Within r2SCAN+U, Pb₂CeFeO₆ [R3] is found to have an electron DOS effective mass of 4.6 mₑ, a Nc at room temperature of 2.4e+20 per cm³, an energy offset of the next same-spin conduction band of 1.18 eV, a valence-band hole effective mass of 4.9 mₑ, an effective hole mass for density of states calculations of 11 mₑ and a Nv at room temperature of 9.4e+20 per cm³. TlThCl5 [Immm] was studied in r2SCAN+rVV10, where its electron DOS effective mass equals 4.1 mₑ, its Nc at room temperature equals 2.1e+20 per cm³, its energy separation to the next conduction band equals 0.12 eV, its valence-band hole effective mass equals 0.96 mₑ, its effective hole mass for density of states calculations equals 3.3 mₑ and its Nv at room temperature equals 1.5e+20 per cm³. Within r²SCAN, KVTeO₅ [P2₁/c] is found to have an electron DOS effective mass of 7.1 mₑ, a Nc at room temperature of 4.8e+20 per cm³, an energy separation to the next conduction band of 0.00 eV, a valence-band hole effective mass of 3.6 mₑ, an effective hole mass for density of states calculations of 6.8 mₑ and a Nv at room temperature of 4.5e+20 per cm³. Ba3Tb2IrO9 [P-3m1] was studied in r²SCAN, where its electron DOS effective mass equals 5.7 mₑ, its Nc at room temperature equals 3.5e+20 per cm³, its energy offset of the next same-spin conduction band equals 0.09 eV, its valence-band hole effective mass equals 3.0 mₑ, its effective hole mass for density of states calculations equals 4.2 mₑ and its Nv at room temperature equals 2.1e+20 per cm³. Within r2SCAN+rVV10, C13H18N2OS [Cc] is found to have an electron DOS effective mass of 15 mₑ, a Nc at room temperature of 1.4e+21 per cm³, an energy separation to the next conduction band of 0.00 eV, a valence-band hole effective mass of 4.5 mₑ, an effective hole mass for density of states calculations of 5.5 mₑ and a Nv at room temperature of 3.2e+20 per cm³. NiCr3O6 [R3] was studied in r2SCAN+U, where its electron DOS effective mass equals 5.9 mₑ, its Nc at room temperature equals 3.6e+20 per cm³, its energy offset of the next same-spin conduction band equals 2.46 eV, its valence-band hole effective mass equals 16 mₑ, its effective hole mass for density of states calculations equals 24 mₑ and its Nv at room temperature equals 3e+21 per cm³. C15H24Cl2FeN24O8 [R3] was studied in r2SCAN+rVV10, where its electron DOS effective mass equals 6.7 mₑ, its Nc at room temperature equals 4.4e+20 per cm³, its energy separation to the next conduction band equals 0.14 eV, its effective hole mass for density of states calculations equals 23 mₑ, its Nv at room temperature equals 2.7e+21 per cm³ and its E(VB) − E(VB−1) equals 0.06 eV. Rb₂SrPuBr₈ [P2/m] was studied in r2SCAN+rVV10, where its electron DOS effective mass equals 17 mₑ, its Nc at room temperature equals 1.7e+21 per cm³, its energy offset of the next same-spin conduction band equals 0.13 eV, its valence-band hole effective mass equals 33 mₑ, its effective hole mass for density of states calculations equals 14 mₑ and its Nv at room temperature equals 1.4e+21 per cm³.